Calculated properties

Calculations on Ti4PTe5 in C2/m with r2SCAN yield a ρλ product along the least favorable axis of 96.9 ×10⁻¹⁶ Ω m². With r2SCAN, we obtain for CoGaAl$_{2}$ in Cmcm, #63 a ρλ product along the least favorable axis of 35.3 ×10⁻¹⁶ Ω m². With r2SCAN, we obtain for Pd$_{5}$ZnSb in P4/mmm, #123 a ρλ product along the least favorable axis of 17.6 ×10⁻¹⁶ Ω m². Calculations on SrRh4In2Ge4 in I-42m with r2SCAN yield a ρλ product along the least favorable axis of 127 ×10⁻¹⁶ Ω m². With r2SCAN, we obtain for V$_{6}$RuIr in Amm2, #38 a ρλ product along the least favorable axis of 11.9 ×10⁻¹⁶ Ω m². Calculations on HfRhPdCu in Pmmm, #47 with r2SCAN yield a ρλ product along the least favorable axis of 42.8 ×10⁻¹⁶ Ω m². Calculations on ScZr$_{6}$Zn in Amm2, #38 with r2SCAN yield a ρλ product along the least favorable axis of 24.4 ×10⁻¹⁶ Ω m². With r2SCAN, we obtain for Ca$_{5}$AgZn$_{4}$ in P4/mmm, #123 a ρλ product along the least favorable axis of 13.1 ×10⁻¹⁶ Ω m². Calculations on Ni$_{2}$Rh$_{9}$Pt in P4/mmm, #123 with r2SCAN yield a ρλ product along the least favorable axis of 12.3 ×10⁻¹⁶ Ω m². With r2SCAN, we obtain for Ti$_{2}$V$_{3}$Co in R-3m, #166 a ρλ product along the least favorable axis of 23.7 ×10⁻¹⁶ Ω m². Calculations on Ti$_{4}$SnSiC$_{2}$ in P-6m2, #187 with r2SCAN yield a ρλ product along the least favorable axis of 28.8 ×10⁻¹⁶ Ω m². With r2SCAN, we obtain for NdMg$_{5}$Ni in Cmcm, #63 a ρλ product along the least favorable axis of 40.2 ×10⁻¹⁶ Ω m². With r2SCAN, we obtain for Zr$_{3}$PdPt$_{2}$ZnAl$_{2}$ in Amm2, #38 a ρλ product along the least favorable axis of 78.0 ×10⁻¹⁶ Ω m². Calculations on HfTaNiSi$_{2}$ in C2/m, #12 with r2SCAN yield a ρλ product along the least favorable axis of 30.5 ×10⁻¹⁶ Ω m². Calculations on Y$_{4}$SbPSe$_{2}$ in P2/m, #10 with r2SCAN+rVV10 yield a ρλ product along the least favorable axis of 23.6 ×10⁻¹⁶ Ω m². Calculations on SrLa$_{3}$Bi$_{4}$ in P2/c, #13 with r2SCAN+rVV10 yield a ρλ product along the least favorable axis of 40.8 ×10⁻¹⁶ Ω m².